DFT results

Cr3Pd (Pm-3n); r2SCAN meta-GGA; volume of the conventional unit cell (Z = 2): 115.1 Å³
Gd1 Rb1 S2 (R-3m); PET-OMat-S (machine-learned potential); volume of the conventional unit cell (hexagonal axes, Z = 3): 340.6 Å³; volume per atom: 28.38 Å³